DFT results

- MgSb2Se4 [Pnma]: MPB, on r²SCAN with the gap of HSE06 minimum center-to-center spacing of two waveguides at a wavelength of 1310 nm 789 nm